Within r2SCAN meta-GGA, a (212)-oriented Ti2TcFe surface (P4/mmm) is found to have a work function of 3.79 eV.
a (210)-oriented RuBe2Si surface (P4/mmm) was studied in DFT (PBEsol), where its work function equals 4.64 eV.
Within r2SCAN meta-GGA, a (100)-oriented Hf2TiPd4As4 surface (Pm) (terminated by half a plane of Ti over Pd) is found to have a work function of 3.89 eV.
a (103)-oriented ZrTiZn2 surface (P4/mmm) was studied in r2SCAN meta-GGA, where its work function equals 4.11 eV.